First-principles data

brucite MgH2O2, freestanding sheet, 5 layers by MACE-MPA-0+D3(BJ) (machine-learned potential) => cleavage energy 0.47 J/m²
ScAlCO (P63mc) by r2SCAN => electronic permittivity 7.02, lowest optical vibration 128 cm⁻¹, highest vibration at Γ, with the longitudinal shift 827 cm⁻¹, largest principal refractive index 2.78, largest principal Born charge of Sc 4.06 e